Computed values

tetragonal LiCu<sub>2</sub>Al (P4/mmm); r2SCAN meta-GGA; formation enthalpy -0.19 eV per atom